Calculated properties

PET-OMat-S (machine-learned potential) predicts that Co2BiO6 (P-31m) has a unit cell volume (9 atoms) of 98.14 Å³. DFT (PBE) gives LaLuCO (R3m) a volume of the unit cell (hexagonal axes) of 200.8 Å³, a number of atoms in the cell of 12 and a volume per atom of 16.74 Å³. r2SCAN+rVV10 gives La5CoAu2 (Pbam) a conventional cell volume (16 atoms) of 455.7 Å³. HSE06 hybrid DFT predicts that MnCN<sub>2</sub> (#194) (remark: not the ground state) has a conventional cell volume (8 atoms) of 94.16 Å³.